{"formula": "TeO3", "sg": "Cmcm", "xc": "r²SCAN+rVV10", "net magnetic moment [μB/formula unit]": 0.00}
{"formula": "MnNi3Ga2", "sg": "P-3m1", "xc": "HSEsol", "remark": "other calculations of this phase find no net moment", "net moment [μB/formula unit]": 5.74}
{"formula": "YHfO2N", "sg": "Pna2_1", "xc": "r2SCAN meta-GGA", "total magnetic moment [μB per formula unit]": 0.00}
{"formula": "Nb4Rh4Bi3Sb", "sg": "P-43m", "xc": "HSE06 hybrid DFT", "remark": "another spin order may be lower", "net moment [μB per formula unit]": 4.00}
{"formula": "kieserite-type MgSeO4·H2O", "xc": "r2SCAN meta-GGA", "total spin moment [μB per formula unit]": 0.00}
{"formula": "Sr3Cd2O5", "sg": "R-3m", "xc": "r2SCAN meta-GGA", "magnetic moment [μB per formula unit]": 0.00}
{"formula": "La3TlAs", "sg": "P6_3/mmc", "xc": "r2SCAN meta-GGA", "magnetic moment [μB per formula unit]": 0.76}
{"formula": "LiSr2CeSe4", "sg": "P2/m", "xc": "r²SCAN+rVV10", "magnetic moment [μB/formula unit]": 0.00}